DFT results

Task: estimate the r2SCAN result for tetragonal Mg2Rh9Zn (P4/mmm, tetragonal).
Answer: conventional cell volume (12 atoms) 168.2 Å³

Task: estimate the MACE-MPA-0 (machine-learned potential) result for CuAu-ordered InGaSb2 (P-4m2).
Answer: conventional cell volume 131.4 Å³ and number of atoms in the cell 4

Task: estimate the r2SCAN result for PdAl2 (Fm-3m).
Answer: conventional cell volume 205.6 Å³ and number of atoms in the cell 12

Task: estimate the PBE result for monoclinic Pd9As (C2/m, monoclinic).
Answer: conventional cell volume (40 atoms) 616.8 Å³

Task: estimate the revPBE+D3 result for KTA (potassium titanyl arsenate).
Answer: conventional cell volume 940.2 Å³ and number of formula units Z 8

Task: estimate the PBEsol result for monoclinic Pb2CdSe3 (C2/m, monoclinic) (remark: doubtful: it relaxed to a cell whose proportions differ from the given one's by over 8%).
Answer: conventional cell volume 316.5 Å³, number of formula units Z 2 and volume per atom 26.37 Å³

Task: estimate the HISS result for tetragonal MgHg4Se2Te3 (I-4m2, tetragonal).
Answer: conventional cell volume 631.7 Å³, number of formula units Z 2 and volume per atom 31.59 Å³

Q: What does PET-MAD-S 1.6 (machine-learned potential) give for trigonal MoSiC2 (P3m1, trigonal)?
A: The conventional cell volume (8 atoms) is 91.78 Å³ and the volume per atom is 11.47 Å³.

Q: What does r2SCAN give for tetragonal SrCu2GeSi (I4mm, tetragonal)?
A: The conventional cell volume is 178.1 Å³, the number of atoms in the cell is 10 and the volume per atom is 17.81 Å³.

Task: estimate the r2SCAN result for monoclinic ZnCoMn5N7 (Cm, monoclinic).
Answer: conventional cell volume (Z = 2) 251.7 Å³

Task: estimate the r2SCAN+rVV10 result for rhombohedral ZnAlSbTe (R3m, rhombohedral).
Answer: conventional cell volume (hexagonal axes) 344.2 Å³ and number of atoms in the cell 12

Q: What does r2SCAN+rVV10 give for BaLaBeO3F (C2/m)?
A: The conventional cell volume (Z = 4) is 391.7 Å³ and the volume per atom is 13.99 Å³.

Q: What does PBE give for orthorhombic Mn2Pt3Si2 (Pbam, orthorhombic)?
A: The conventional cell volume is 212.2 Å³ and the number of formula units Z is 2.

Q: What does PET-OMAD-S (machine-learned potential) give for monoclinic In4Sb3PS4 (Cm, monoclinic)?
A: The conventional cell volume is 602.6 Å³ and the number of formula units Z is 2.

Q: What does optPBE-vdW give for CaLa2MnO6 (R-3)?
A: The conventional cell volume (hexagonal axes, 30 atoms) is 400.8 Å³.

Q: What does rev-vdW-DF2 give for InAlCl6 (C2)?
A: The conventional cell volume (16 atoms) is 389.3 Å³.